| formula | space group | functional | result |
|---|---|---|---|
| K4MnBr6 | R-3c, #167 | r2SCAN+U+rVV10 | hole mass (in the ab plane) 3.7 m_e; hole mass (along c) 3.6 m_e |
| TlCuZrSe3 | Cmcm | DFT (r2SCAN) | hole mass (along a) 0.23 m_e; hole mass (along c) 0.69 m_e; hole mass (along b) 33 m_e |
| Cs4RbK3H8 | R-3m, #166 | r2SCAN+rVV10 | hole mass (in the ab plane) 1.4 m_e; hole mass (along c) 0.72 m_e |
| SrMnO4 | P21/c, #14 | r2SCAN+U | hole mass (along a) 1.7 m_e; hole mass (normal to the ab plane) 6.1 m_e; hole mass (along b) 12 m_e |